Simulation summary

| Compound | Space group | Theory | Remark | Result |
|---|---|---|---|---|
| γ-trititanium pentoxide | C2/c | r2SCAN | - | magnetic moment per formula unit 2.0 μB |
| RuAuBi2O6 | R3 | HSEsol | another spin order may be lower | total spin moment 3.0 μB per formula unit |